Calculated properties

Within r2SCAN meta-GGA, orthorhombic NaTlAl2(CN2)4 in P21212 is found to have a total magnetic moment per atom of 0.00 μB/atom.
Within r2SCAN meta-GGA, tetragonal TmNi4P2 in P42/mnm is found to have a shear modulus of 84.8 GPa, a tensile modulus of 221 GPa, a Poisson ratio (ν) of 0.30, a density of 8.85 g/cm3, a bulk modulus of 188 GPa and an A^U of 0.20.
Within r2SCAN+SOC, the (101) surface of Ti3GaN in P4/mbm (13.5 Å film) is found to have a computed energy gap of 0.00 eV.
Within r2SCAN meta-GGA, tetragonal Sc2AgAu3 in P4mm is found to have a reflectance (λ = 450 nm) of 48 %, a reflectance (λ = 550 nm) of 51 %, a reflectance (λ = 633 nm) of 48 % and a reflectance (λ = 650 nm) of 47 %.
NiCuAl2 in P3m1 was studied in DFT (PBEsol), where its θD from the mean sound velocity equals 411.4 K.
A (111) slab of cubic Ba3AlO in Pm-3m (top layer a half-occupied layer of O, then Ba3Al) was studied in r2SCAN+rVV10, where its isotropic surface stress f (tensile positive) equals -0.2 N/m.
Within r2SCAN meta-GGA, orthorhombic La3Au9Ga2 in Immm is found to have a N_5d(EF) of La in states/(eV·La atom) of 0.94, a N_4f(EF) of La in states/(eV·La atom) of 0.12, a N_5d(EF) of Au in states/(eV·Au atom) of 0.076, a N_4s(EF) of Ga in states/(eV·Ga atom) of 0.051 and a N_4p(EF) of Ga in states/(eV·Ga atom) of 0.68.
D022 VAl3 was studied in AM05, where its mean density of states in a window of roughly ±0.4 eV centred on EF equals 0.295 states/eV per atom.